Ag2ReCl6 [R-3]; r2SCAN+rVV10; cell volume (hexagonal axes) 607.8 Å³; number of formula units Z 3
K2PdI4 [P4/mmm]; r2SCAN; cell volume (Z = 1) 298.3 Å³
P8Se11O [P1]; r2SCAN+D3(BJ); cell volume 488.5 Å³; number of atoms in the cell 20; volume per atom 24.42 Å³
BaZnCrO4 [P63]; PBE; cell volume 229.9 Å³; number of atoms in the cell 14
diamond cubic Si; PBE; cell volume (8 atoms) 163.5 Å³; volume per atom 20.43 Å³
PdTe2 [P-3m1]; r2SCAN+rVV10; cell volume 73.49 Å³; number of atoms in the cell 3; volume per atom 24.50 Å³
Mg3MoO4(SO4)2 [I4_1/amd]; r2SCAN; cell volume (Z = 4) 790.6 Å³; volume per atom 10.98 Å³
Hg6SSe5 [P3m1]; Stillinger-Weber (force field); cell volume (Z = 1) 331.2 Å³; volume per atom 27.60 Å³
ZrV6Sn4 [R-3m]; r2SCAN; cell volume (hexagonal axes, 33 atoms) 573.5 Å³; volume per atom 17.38 Å³
RhCu8 [I4/mmm]; r2SCAN; cell volume (Z = 2) 211.4 Å³; volume per atom 11.75 Å³
MnSiO4 [C2/m]; r2SCAN+U; cell volume 247.7 Å³; number of atoms in the cell 24
K3RbBeSb2 [R3m]; r2SCAN; cell volume (hexagonal axes, 21 atoms) 875.7 Å³; volume per atom 41.70 Å³